Calculated properties

- P-3m1 SrMg2Bi2(0001) on F-43m GaSb(110): r2SCAN+rVV10 with HSE06 band edges conduction band discontinuity ΔE_c (positive if higher in the film) 0.06 eV